Computed values

We ran r2SCAN on Ga2Fe7Y3 in R-3m, No. 166 and found that its ΔH_f is -0.15 eV/atom.